First-principles data

BaCaZn4O6 [C2/m] by MACE-MPA-0 (machine-learned potential) => unit cell volume 314.6 Å³, number of atoms in the cell 24, volume per atom 13.11 Å³
Ru4Ge3Sn [R3] by MACE-MPA-0 (machine-learned potential) => unit cell volume (hexagonal axes) 368.7 Å³, number of formula units Z 3